Simulation summary

Q: What does PBEsol on HSE06 bands give for electrons in zinc-blende AlP (F-43m) (remark: The power factor isn't converged with the carriers' mesh of wavevectors)?
A: The drift mobility at 300 K is 610 cm2/V·s, the μw (300 K) is 390 cm2/V·s, the diffusion coefficient D at 300 K is 16 cm²/s, the transport relaxation time τ at 300 K is 120 fs, the acoustic-phonon resistivity share ρac/ρ to the nearest 5% is 20 and the m*_cond(300 K) is 0.33 m_0.